Computed values

Crystal & Symmetry & Method & Result \\
\hline
LiAgF4 & C2/m & r2SCAN & cell volume (Z = 2) 146.8 Å³ \\
Ga3Al2As4Sb & C2 & MACE-MPA-0+D3(BJ) (machine-learned potential) & volume of the unit cell 477.6 Å³; number of atoms in the cell 20; volume per atom 23.88 Å³ \\
La6ZnGaIn4 & I4/mmm & PBEsol & unit cell volume 674.3 Å³; number of atoms in the cell 24 \\
InAsO4 & Cmcm & r2SCAN & cell volume (Z = 4) 315.9 Å³ \\
B2 RbI & - & r2SCAN & cell volume (Z = 1) 86.98 Å³ \\
YZnSbS & R-3m & LDA & volume of the conventional unit cell (hexagonal axes, Z = 6) 553.5 Å³; volume per atom 23.06 Å³ \\
BaFeAlSe4 & P-1 & r2SCAN+rVV10 & conventional cell volume 382.3 Å³; number of formula units Z 2 \\
Zr3NbC4 & Pm-3m & r2SCAN & conventional cell volume (Z = 1) 100.5 Å³ \\